r²SCAN run on rhombohedral Sr4PtO6 (space group R-3c, no. 167) finished: Pt 5d PDOS per atom integrated over occupied states = 7.7, normalized first moment of the occupied Pt 5d projected density of states about the VBM = -3.68 eV, O 2p PDOS per atom integrated over occupied states = 5.2, normalized first moment of the occupied O 2p projected density of states about the VBM = -2.38 eV
r²SCAN run on orthorhombic Mg2GaGe (space group Amm2, no. 38) finished: Ge 4p PDOS per atom integrated over occupied states = 3.7, barycentre of the filled part of the Ge 4p band referenced to the Fermi energy = -3.24 eV
r2SCAN+U run on orthorhombic Sr4Y2Fe6O15 (space group Fmm2, no. 42) finished: Y 4d PDOS per atom integrated over occupied states = 1.2, normalized first moment of the occupied Y 4d projected density of states about the VBM = -4.74 eV, Fe 3d PDOS per atom integrated over occupied states = 5.9, normalized first moment of the occupied Fe 3d projected density of states about the VBM = -5.55 eV, O 2p PDOS per atom integrated over occupied states = 5.2, normalized first moment of the occupied O 2p projected density of states about the VBM = -3.84 eV
r²SCAN run on cubic HfZrCuZn (space group F-43m, no. 216) finished: Hf 5d PDOS per atom integrated over occupied states = 3.3, barycentre of the filled part of the Hf 5d band referenced to the Fermi energy = -1.89 eV, Zr 4d PDOS per atom integrated over occupied states = 3.4, barycentre of the filled part of the Zr 4d band referenced to the Fermi energy = -1.82 eV, Cu 3d PDOS per atom integrated over occupied states = 9.6, barycentre of the filled part of the Cu 3d band referenced to the Fermi energy = -3.19 eV
r²SCAN run on triclinic KH2PO4 (space group P-1, no. 2) finished: O 2p PDOS per atom integrated over occupied states = 5.1, normalized first moment of the occupied O 2p projected density of states about the VBM = -2.80 eV
r²SCAN run on Sr2AcPaO6 (space group P21/c) finished: Ac 6d PDOS per atom integrated over occupied states = 1.2, normalized first moment of the occupied Ac 6d projected density of states about the VBM = -2.05 eV, Ac 5f PDOS per atom integrated over occupied states = 0.5, normalized first moment of the occupied Ac 5f projected density of states about the VBM = -1.43 eV, Pa 6d PDOS per atom integrated over occupied states = 1.7, normalized first moment of the occupied Pa 6d projected density of states about the VBM = -2.54 eV
r²SCAN run on orthorhombic Ni2PtAu (space group Pmmm, no. 47) finished: Ni 3d PDOS per atom integrated over occupied states = 8.8, barycentre of the filled part of the Ni 3d band referenced to the Fermi energy = -1.83 eV, Pt 5d PDOS per atom integrated over occupied states = 9.1, barycentre of the filled part of the Pt 5d band referenced to the Fermi energy = -3.59 eV, Au 5d PDOS per atom integrated over occupied states = 9.7, barycentre of the filled part of the Au 5d band referenced to the Fermi energy = -4.81 eV
r2SCAN+rVV10 run on tetragonal CsKAu4P2 (space group I-4m2, no. 119) finished: P 3p PDOS per atom integrated over occupied states = 4.2, normalized first moment of the occupied P 3p projected density of states about the VBM = -3.22 eV
r²SCAN run on Pd8PTe2 (space group C2/m) finished: Pd 4d PDOS per atom integrated over occupied states = 9.3, barycentre of the filled part of the Pd 4d band referenced to the Fermi energy = -3.01 eV, P 3p PDOS per atom integrated over occupied states = 3.4, barycentre of the filled part of the P 3p band referenced to the Fermi energy = -5.47 eV, Te 5s PDOS per atom integrated over occupied states = 1.7, barycentre of the filled part of the Te 5s band referenced to the Fermi energy = -12.65 eV
r²SCAN run on rhombohedral La3ScNi8 (space group R3m, no. 160) finished: La 5d PDOS per atom integrated over occupied states = 2.7, barycentre of the filled part of the La 5d band referenced to the Fermi energy = -2.84 eV, La 4f PDOS per atom integrated over occupied states = 0.3, barycentre of the filled part of the La 4f band referenced to the Fermi energy = -1.93 eV, Sc 3d PDOS per atom integrated over occupied states = 1.8, barycentre of the filled part of the Sc 3d band referenced to the Fermi energy = -2.38 eV
r²SCAN run on tetragonal V4Rh5Zn (space group P4/mmm, no. 123) finished: V 3d PDOS per atom integrated over occupied states = 3.8, barycentre of the filled part of the V 3d band referenced to the Fermi energy = -2.21 eV, Rh 4d PDOS per atom integrated over occupied states = 8.3, barycentre of the filled part of the Rh 4d band referenced to the Fermi energy = -3.16 eV, Zn 3d PDOS per atom integrated over occupied states = 10, barycentre of the filled part of the Zn 3d band referenced to the Fermi energy = -7.17 eV
r²SCAN run on tetragonal LaY2Ni (space group P4/mmm, no. 123) finished: Ni 3d PDOS per atom integrated over occupied states = 8.9, barycentre of the filled part of the Ni 3d band referenced to the Fermi energy = -1.87 eV
r2SCAN+rVV10 run on tetragonal Ba7BiSb2O2 (space group I4/mmm, no. 139) finished: Sb 5s PDOS per atom integrated over occupied states = 1.8, barycentre of the filled part of the Sb 5s band referenced to the Fermi energy = -9.21 eV, Sb 5p PDOS per atom integrated over occupied states = 4.8, barycentre of the filled part of the Sb 5p band referenced to the Fermi energy = -2.41 eV, O 2p PDOS per atom integrated over occupied states = 5.3, barycentre of the filled part of the O 2p band referenced to the Fermi energy = -4.36 eV
r²SCAN run on tetragonal SrY2PtO5 (space group P4/mbm, no. 127) finished: Y 4d PDOS per atom integrated over occupied states = 1.2, normalized first moment of the occupied Y 4d projected density of states about the VBM = -3.55 eV, Pt 5d PDOS per atom integrated over occupied states = 8.3, normalized first moment of the occupied Pt 5d projected density of states about the VBM = -2.65 eV, O 2p PDOS per atom integrated over occupied states = 5.0, normalized first moment of the occupied O 2p projected density of states about the VBM = -3.21 eV
r2SCAN+rVV10 run on KZnUTe3 (space group P21/m) finished: K 3p PDOS per atom integrated over occupied states = 6.0, barycentre of the filled part of the K 3p band referenced to the Fermi energy = -15.33 eV, Zn 3d PDOS per atom integrated over occupied states = 10, barycentre of the filled part of the Zn 3d band referenced to the Fermi energy = -8.47 eV, U 6d PDOS per atom integrated over occupied states = 2.2, U 5f PDOS per atom integrated over occupied states = 3.2
r2SCAN+rVV10 run on triclinic C4H7CdN3O6S (space group P-1, no. 2) finished: Cd 4d PDOS per atom integrated over occupied states = 10, normalized first moment of the occupied Cd 4d projected density of states about the VBM = -6.61 eV, C 2p PDOS per atom integrated over occupied states = 2.1, normalized first moment of the occupied C 2p projected density of states about the VBM = -6.52 eV, O 2p PDOS per atom integrated over occupied states = 4.8, normalized first moment of the occupied O 2p projected density of states about the VBM = -4.12 eV